Computed values

Formula; Symmetry; Functional; Result
CaPt5; P6/mmm; r2SCAN; "entropy of lattice vibrations at 50 K 39.6 J/(mol K); entropy of lattice vibrations at 100 K 103.2 J/(mol K); entropy of lattice vibrations at 200 K 192.6 J/(mol K); entropy of lattice vibrations at 298 K 249.0 J/(mol K); entropy of lattice vibrations at 600 K 352.2 J/(mol K); entropy of lattice vibrations at 1000 K 427.8 J/(mol K)"
rhombohedral ZnNiAl4O8; No. 160; r2SCAN+U; "isochoric heat capacity CV at T = 50 K 14 J/(mol K); isochoric heat capacity CV at T = 100 K 60 J/(mol K); isochoric heat capacity CV at T = 200 K 167 J/(mol K); isochoric heat capacity CV at T = 298 K 237 J/(mol K); isochoric heat capacity CV at T = 600 K 314 J/(mol K); isochoric heat capacity CV at T = 1000 K 336 J/(mol K)"